{"formula": "HfAuZn2", "sg": "F-43m", "xc": "vdW-DF3-opt2", "ΔEf [eV per atom]": -0.30}
{"formula": "Hf2MoAu", "sg": "P4/mmm", "xc": "r²SCAN", "ΔEf [eV per atom]": -0.39}
{"formula": "Mn2Fe2PdNi3", "sg": "C2/m", "xc": "r²SCAN", "ΔEf [eV per atom]": -0.09}
{"formula": "Ga2BN2Sb", "sg": "Cm", "xc": "GGA-PBEsol", "ΔEf [eV per atom]": -0.24}
{"formula": "orthorhombic perovskite CaIrO3", "xc": "r²SCAN", "ΔEf [eV per atom]": -1.86}
{"formula": "half-Heusler LiZnAs", "sg": "F-43m", "xc": "r²SCAN", "ΔEf [eV per atom]": -0.63}
{"formula": "K2PtCl4F2", "sg": "I4/mmm", "xc": "r²SCAN", "ΔEf [eV per atom]": -1.73}
{"formula": "Ge2OF5", "sg": "C2/m", "xc": "r²SCAN", "ΔEf [eV per atom]": -2.35}